Simulation summary

When TaNiRu [Cm] is calculated with r2SCAN, the unit cell volume is 167.6 Å³ and the number of atoms in the cell is 12.